Within HSE06 hybrid DFT, scandium orthoniobate (Pnc2) (remark: without LO-TO splitting) is found to have a highest phonon wavenumber at q = 0 (without LO–TO splitting) of 863 cm^-1. C10H6CuN4NiS4 (P42/mmc) was studied in r2SCAN+U+rVV10 (remark: without LO-TO splitting), where its highest phonon wavenumber at q = 0 (without LO–TO splitting) equals 3480 cm^-1. SrNiAgZn2 (Cmcm) was studied in MACE-MPA-0 (machine-learned potential) (remark: without LO-TO splitting), where its highest phonon wavenumber at q = 0 (without LO–TO splitting) equals 186 cm^-1. CsH2I (Pmmn) was studied in SevenNet-l3i5+D3(BJ) (machine-learned potential) (remark: without LO-TO splitting), where its highest phonon wavenumber at q = 0 (without LO–TO splitting) equals 4340 cm^-1. LiFeF6 (R-3) (+5.4% shear strain between [0001] and [11-20]) was studied in r2SCAN meta-GGA (remark: without LO-TO splitting), where its highest phonon wavenumber at q = 0 (without LO–TO splitting) equals 680 cm^-1. Within r2SCAN+U, Sr2CoSbO6 (C2/m) (remark: without LO-TO splitting) is found to have a highest phonon wavenumber at q = 0 (without LO–TO splitting) of 761 cm^-1. HfSc3Ru6Ni2 (R3m) was studied in PET-OMat-S (machine-learned potential) (remark: without LO-TO splitting), where its highest phonon wavenumber at q = 0 (without LO–TO splitting) equals 307 cm^-1. LaNiSi (I41md) was studied in HSE06 hybrid DFT (remark: without LO-TO splitting), where its highest phonon wavenumber at q = 0 (without LO–TO splitting) equals 302 cm^-1.